Calculated properties

## CdGa4P4S (R3m), Co on Ga's site, site 3a at 0 0 0.2
r²SCAN with HSE06 band edges results
remark: further charges may be stable
Franck–Condon shift for hole capture at charge -2: 0.21 eV
average vibrational quantum for hole capture by a center of charge -2: 28 meV
HR factor S, lower limit (h⁺ capture, charge state -2): 7.7

## Ag$_2$MgGeO$_4$ (I$\bar{4}$), V$_\text{Ge}$
r²SCAN with HSE06 band edges results
remark: further charges may be stable
lattice reorganization energy λ (e⁻ capture, initial q = +1): 0.45 eV
mean phonon energy E$_{ph}$ for capture of an electron by the +1 charge state: 29 meV
emission FWHM at 300 K for electron capture in charge state +1: 0.38 eV